{"formula": "S3Si2Te", "sg": "Cm, #8", "xc": "HSE06+D3", "remark": "doubtful: the cell and its end members may not have kept one structure", "alloy formation enthalpy from the Ibam parent compounds SiS2 and SiTe2 [meV per atom]": 22.56}